Task: estimate the r2SCAN+rVV10 result for F-43m CuI(110) on Pn-3m Cu2O(110).
Answer: shortest distance across 1.94 Å

Task: estimate the GGA-PBEsol result for marcasite-type ruthenium dinitride (at 6 GPa) (remark: without LO-TO splitting).
Answer: highest zone-center phonon 1031 cm⁻¹